Formula  Space group  Method  Result
(NH4)2Fe(C2O4)Cl3·2H2O  P21/m  r2SCAN+U+rVV10  Fe-site V_zz 2.14 ×10²¹ V/m²; electric field gradient asymmetry η at the iron nucleus 0.46; C-site V_zz 3.62 ×10²¹ V/m²; electric field gradient asymmetry η at the carbon nucleus 0.46
InCaRbCl4  I4mm  r2SCAN+rVV10  Rb-site V_zz -3.10 ×10²¹ V/m²; electric field gradient asymmetry η at the rubidium nucleus 0.00; magnitude of C_Q(Rb) 10.0 MHz; position of the highest-frequency peak in the rubidium NQR spectrum 5.01 MHz; Ca-site V_zz 0.59 ×10²¹ V/m²; electric field gradient asymmetry η at the calcium nucleus 0.00
CuCmOTe  P4/nmm  DFT-r2SCAN  Cu-site V_zz -0.58 ×10²¹ V/m²; electric field gradient asymmetry η at the copper nucleus 0.00; magnitude of C_Q(Cu) 3.08 MHz; position of the highest-frequency peak in the copper NQR spectrum 1.54 MHz; O-site V_zz 0.064 ×10²¹ V/m²; electric field gradient asymmetry η at the oxygen nucleus 0.00
Na2SnB2O6  R-3  DFT-r2SCAN  Na-site V_zz -0.014 ×10²¹ V/m²; electric field gradient asymmetry η at the sodium nucleus 0.00; magnitude of C_Q(Na) 0.034 MHz; position of the highest-frequency peak in the sodium NQR spectrum 0.017 MHz; Sn-site V_zz -1.06 ×10²¹ V/m²; electric field gradient asymmetry η at the tin nucleus 0.00
TcLaO4Cl  C2/m  DFT-r2SCAN  La-site V_zz 6.33 ×10²¹ V/m²; electric field gradient asymmetry η at the lanthanum nucleus 0.54; magnitude of C_Q(La) 31.5 MHz; position of the highest-frequency peak in the lanthanum NQR spectrum 6.56 MHz; Tc-site V_zz -13.7 ×10²¹ V/m²; electric field gradient asymmetry η at the technetium nucleus 0.45
In2Ag3Ca2  C2/m  DFT-r2SCAN  Ca-site V_zz -0.40 ×10²¹ V/m²; electric field gradient asymmetry η at the calcium nucleus 0.80; magnitude of C_Q(Ca) 0.390 MHz; position of the highest-frequency peak in the calcium NQR spectrum 0.078 MHz; In-site V_zz -6.80 ×10²¹ V/m²; electric field gradient asymmetry η at the indium nucleus 0.46
Zn2Pt2Ba  I4/mmm  DFT-r2SCAN  Ba-site V_zz 3.89 ×10²¹ V/m²; electric field gradient asymmetry η at the barium nucleus 0.00; magnitude of C_Q(Ba) 22.2 MHz; position of the highest-frequency peak in the barium NQR spectrum 11.1 MHz; Zn-site V_zz 2.22 ×10²¹ V/m²; electric field gradient asymmetry η at the zinc nucleus 0.00
Zn3Au6Sr2  R-3c  DFT-r2SCAN  Sr-site V_zz 2.47 ×10²¹ V/m²; electric field gradient asymmetry η at the strontium nucleus 0.00; magnitude of C_Q(Sr) 18.2 MHz; position of the highest-frequency peak in the strontium NQR spectrum 3.03 MHz; Zn-site V_zz -3.92 ×10²¹ V/m²; electric field gradient asymmetry η at the zinc nucleus 0.88